NiRhAl2 (R3m), on the lattice of NiAgAl2 by DFT (r2SCAN) → DOS near EF (about ±0.2 eV) 0.651 states/eV per atom, mean magnitude of the group velocity on the Fermi surface 4.044 10⁵ m/s
Mn₂SSe₂, two-dimensional crystal, 180°-twisted bilayer, Se-on-Se stacking by r²SCAN+rVV10 → DOS near EF (about ±0.2 eV) 0.267 states/eV per atom, spin polarization P close to the Fermi level 99.98 %, max. atomic spin moment ms 4.016 Bohr magnetons, interlayer binding energy of the bilayer 0.236 J/m2
ZrPtCoZn (I-4m2) by optB88-vdW → DOS near EF (about ±0.2 eV) 0.434 states/eV per atom, mean magnitude of the group velocity on the Fermi surface 4.109 10⁵ m/s, spin polarization P close to the Fermi level 40.44 %, max. atomic spin moment ms 1.011 Bohr magnetons
Sr2LaTe3 (P-3m1), (10-10) surface, 11.9 Å film by DFT (r2SCAN) → DOS near EF (about ±0.2 eV) 0.525 states/eV per atom
Pt-Pd-Sn compound Pt₂Pd₂Sn, (100) thin film, approximately 9 Å in thickness, {100}-oriented in the parent tetragonal frame, nickel in place of the outermost palladium by DFT-PBEsol → DOS near EF (about ±0.2 eV) 0.950 states/eV per atom, spin polarization P close to the Fermi level -28.78 %, max. atomic spin moment ms 0.471 Bohr magnetons
rhombohedral tantalum tin sulfide (TaSn₂S₆) (R3̄), shear strain of +2.25% between the [112̄0] and [0001] directions by r²SCAN+rVV10 → DOS near EF (about ±0.2 eV) 0.222 states/eV per atom, energy relative to the unstrained structure 0.314 meV/atom, shear stress τ 0.189 GPa
Ta5Rh (Cmmm), +2% uniaxial strain along [100] by BEEF-vdW (remark: doubtful: the average over energy may be far from the value at the Fermi level itself, and can even change the other way) → DOS near EF (about ±0.2 eV) 0.761 states/eV per atom
tetragonal gadolinium nickel phosphide (GdNiP₂) (P4/nmm) by DFT-PBEsol → DOS near EF (about ±0.2 eV) 0.760 states/eV per atom, spin polarization P close to the Fermi level -10.48 %, max. atomic spin moment ms 6.780 Bohr magnetons
tetragonal Ca-Zr-Pt compound CaZr₂Pt₂ (I4/mmm) by DFT (r2SCAN) → DOS near EF (about ±0.2 eV) 0.464 states/eV per atom, unscreened plasma energy averaged over polarisation directions 3.390 eV, Drude plasma frequency for light polarized in the basal plane 3.029 eV, Drude ħω_p (c-axis component) 4.016 eV, ρ0λ averaged over transport directions 20.97 10⁻¹⁶ Ω m², in-plane ρλ product 27.27 10⁻¹⁶ Ω m²
hexagonal Ca-In-Al compound CaInAl (P6̄2m) by DFT (r2SCAN) (remark: doubtful) → DOS near EF (about ±0.2 eV) 0.363 states/eV per atom
cubic Ta-W-Nb compound Ta₂WNb (F4̄3m), in the unit cell of Ta₂WMo by TM → DOS near EF (about ±0.2 eV) 0.991 states/eV per atom, mean magnitude of the group velocity on the Fermi surface 6.432 10⁵ m/s
tetragonal Eu-Zn-Sn compound EuZn₂Sn₂ (P4/nmm), (100) surface, 4.5 Å slab by DFT-PBEsol (remark: doubtful) → DOS near EF (about ±0.2 eV) 1.034 states/eV per atom, spin polarization P close to the Fermi level 55.23 %
trigonal vanadium carbide (V₂C) (P3̄m1) by hybrid DFT (HSE06) → DOS near EF (about ±0.2 eV) 0.319 states/eV per atom
tetragonal Sc-Mo-Zn compound Sc₂MoZn₅ (I4mm) by DFT (r2SCAN) → DOS near EF (about ±0.2 eV) 0.673 states/eV per atom
hexagonal Ru-Ni compound Ru₉Ni (P6̄m2), -3.6% (0001) biaxial strain by DFT (r2SCAN) (remark: doubtful: the k-mesh, or the interpolation on it, may be too coarse) → DOS near EF (about ±0.2 eV) 0.840 states/eV per atom
HfZrInAl (P4mm), on the lattice of HfTiInAl by hybrid DFT (HSE06) → DOS near EF (about ±0.2 eV) 0.501 states/eV per atom, mean magnitude of the group velocity on the Fermi surface 5.307 10⁵ m/s